amorphous As45Ge5Te50 was studied in r²SCAN with HSE06's shift (remark: a learned potential made the glass), where its index of refraction at 1550 nm equals 4.132.
Within r²SCAN with HSE06's shift, amorphous Sb-Ge-S-Te (28 at.% Ge, 19 at.% S and 17 at.% Te, balance Sb) (remark: a learned potential made the glass) is found to have an index of refraction at 1550 nm of 4.830.
amorphous Sb28Ge8Te64 was studied in r²SCAN with HSE06's shift (remark: a learned potential made the glass), where its index of refraction at 1550 nm equals 4.969.
amorphous Te-Si-Se (33 at.% Si and 18 at.% Se, balance Te) was studied in r²SCAN with HSE06's shift (remark: a learned potential made the glass), where its index of refraction at 1550 nm equals 2.702.